DFT results

Task: estimate the DFT (PBEsol) result for MAX-phase Nb2GaC.
Answer: calculated band gap 0.00 eV

Task: estimate the DFT (r2SCAN) result for Ga1 Ge1 Hf2 (P21/m).
Answer: interband ε2 (3 eV) 14 and interband ε2 (5 eV) 11

Q: What does r2SCAN+rVV10 give for C10H12CoNO7P (P-1)?
A: The volume is 8.8 Å³/atom.

Task: estimate the DFT (r2SCAN) result for CaGa2As2 (R-3m).
Answer: shear modulus 44.1 GPa, Young's modulus 107 GPa, Poisson ratio 0.21, density 4.77 g/cm³, hydrostatic bulk modulus 61.8 GPa and universal anisotropy index 0.53
When CaGa2As2 (trigonal) is measured, the density is 4.793 g/cm³ (200 K, calculated from X-ray cell).

Q: What does DFT (r2SCAN) give for Fe1 Mn1 Ru1 Si1 (F-43m)?
A: The largest spin moment within a sphere is 3.07 μB.

Q: What does DFT (r2SCAN) give for B6 Li1 Si11 (P-1)?
A: The net moment is 0.00 μB/atom.

Q: What does DFT (r2SCAN) give for N4 Sc3 Zr2 (R-3m)?
A: The permittivity at 633 nm (ε1) is -9.9 and the permittivity at 633 nm (ε2) is 14.

Q: What does DFT (r2SCAN) give for Fe4 Rh1 V1 (Cmmm) (remark: metallic, and in good metals electrons carry most of the heat)?
A: The bulk over shear modulus is 1.99, the longitudinal sound speed is 5.91 km/s, the transverse sound speed is 3.24 km/s, the mean sound speed is 3.61 km/s, the Debye temperature is 462 K and the minimum lattice thermal conductivity is 1.3 W/(m K).

Task: estimate the DFT (r2SCAN) result for a N_Si-O_i pair in c-Si.
Answer: transition level above valence band (+1/0) 0.00 eV and transition level above valence band (0/-1) 0.72 eV

Q: What does DFT (r2SCAN) give for Cu2CdSiTe2S2 (C2)?
A: The rms displacement at 298 K (Si, a) is 0.092 Å, the rms displacement at 298 K (Si, b) is 0.095 Å, the rms displacement at 298 K (Si, c) is 0.094 Å, the rms displacement at 298 K (Te, a) is 0.106 Å, the rms displacement at 298 K (Te, b) is 0.103 Å and the rms displacement at 298 K (Te, c) is 0.100 Å.

Task: estimate the r2SCAN+rVV10 result for Cu1 O2 Rb5 Te1 (P4/mmm).
Answer: mean on site force constant (Rb) 32 N/m, mean on site force constant (Cu) 216 N/m, mean on site force constant (O) 135 N/m and mean on site force constant (Te) 39 N/m

Task: estimate the DFT (r2SCAN) result for a (021)-oriented surface of Nb1 O1 Ti2 (Cmmm).
Answer: work function 3.93 eV

Q: What does DFT (r2SCAN) give for TaNb4C5 (I4/m)?
A: The calculated band gap is 0.00 eV.

Q: What does hybrid DFT (HSE06) give for a (110)-oriented surface of Be1 Ge1 N2 (I-42d) (Be1 Ge1 N2 termination above Be1 Ge1 N2, from the bulk band edges)?
A: The surface electron affinity is 2.56 eV.

Task: estimate the r2SCAN with spin-orbit coupling in second variation result for Zr3Fe8Cu (R3m).
Answer: orbital moment of the most magnetic atom in r2SCAN 0.043 μB

Q: What does DFT (r2SCAN) give for CaAg8Al4 (I4/mmm)?
A: The volume is 17.7 Å³/atom.